DFT results

Calculations on C12H10ClIN2 (P-1) with r2SCAN+rVV10 yield a stiffness coefficient c11 of 16.7 GPa, a stiffness coefficient c12 of 7.8 GPa, a stiffness coefficient c13 of 7.0 GPa, a stiffness coefficient c22 of 18.0 GPa, a stiffness coefficient c23 of 15.0 GPa and a stiffness coefficient c33 of 25.3 GPa.

With r2SCAN+rVV10, we obtain for Br8Ga2Pd (C2/m) a stiffness coefficient c11 of 27.6 GPa, a stiffness coefficient c12 of 5.4 GPa, a stiffness coefficient c13 of 12.0 GPa, a stiffness coefficient c22 of 12.6 GPa, a stiffness coefficient c23 of 6.4 GPa and a stiffness coefficient c33 of 20.3 GPa.

Calculations on strontium germanate (P-1) with DFT (r2SCAN) yield a stiffness coefficient c44 of 32.4 GPa, a stiffness coefficient c55 of 43.8 GPa, a stiffness coefficient c66 of 10.7 GPa, a stiffness coefficient c14 of 3.2 GPa, a stiffness coefficient c15 of 0.0 GPa and a stiffness coefficient c16 of -1.7 GPa.

With DFT (r2SCAN), we obtain for C4K3N4O2Tc (P-1) a stiffness coefficient c44 of 9.7 GPa, a stiffness coefficient c55 of 9.1 GPa, a stiffness coefficient c66 of 6.9 GPa, a stiffness coefficient c14 of -1.5 GPa, a stiffness coefficient c15 of 2.8 GPa and a stiffness coefficient c16 of 3.0 GPa.

Calculations on SrLa2Mn3O9 (P-3m1) with r2SCAN+U yield a stiffness coefficient c11 of 328 GPa, a stiffness coefficient c12 of 115 GPa, a stiffness coefficient c13 of 114 GPa, a stiffness coefficient c33 of 327 GPa, a stiffness coefficient c44 of 101 GPa and a stiffness coefficient c14 of 3.1 GPa.

Calculations on MnOS6Y4 (P63mc) with r2SCAN and HSE06 yield a stiffness coefficient c11 of 130 GPa, a stiffness coefficient c12 of 61.9 GPa, a stiffness coefficient c13 of 52.4 GPa, a stiffness coefficient c33 of 168 GPa and a stiffness coefficient c44 of 29.8 GPa.

With r2SCAN+rVV10, we obtain for GaSr2Te5Y (Cmc21) a stiffness coefficient c44 of 14.9 GPa, a stiffness coefficient c55 of 31.6 GPa and a stiffness coefficient c66 of 20.3 GPa.

Calculations on GaLa2Y (Cmcm) with DFT (r2SCAN) yield a stiffness coefficient c44 of 16.0 GPa, a stiffness coefficient c55 of 28.8 GPa and a stiffness coefficient c66 of 31.7 GPa.

With r2SCAN+U, we obtain for MnNiO8P2 (P21/m) a stiffness coefficient c44 of 69.5 GPa, a stiffness coefficient c55 of 61.1 GPa, a stiffness coefficient c66 of 55.7 GPa, a stiffness coefficient c15 of 2.7 GPa, a stiffness coefficient c25 of 2.8 GPa and a stiffness coefficient c35 of 18.8 GPa.

With DFT (r2SCAN), we obtain for Zr3Cu2Al7 (R-3m) a stiffness coefficient c11 of 241 GPa, a stiffness coefficient c12 of 58.8 GPa, a stiffness coefficient c13 of 69.1 GPa, a stiffness coefficient c33 of 252 GPa, a stiffness coefficient c44 of 92.4 GPa and a stiffness coefficient c14 of -0.4 GPa.

Calculations on LaN3Ta (Cm) with DFT (r2SCAN) yield a stiffness coefficient c46 of 7.0 GPa.

Calculations on P2Se6TbTl (P21) with r2SCAN+rVV10 yield a stiffness coefficient c46 of 1.7 GPa.